Computed values

Q: What does r²SCAN+rVV10 give for orthorhombic Ca2RuO3Cl [Pmc21]?
A: The volume of the conventional unit cell (Z = 2) is 196.7 Å³.

Q: What does r2SCAN meta-GGA give for Tl2SeCl2F4 [I4/mmm]?
A: The cell volume V (Z = 2) is 374.0 Å³ and the volume per atom is 20.78 Å³.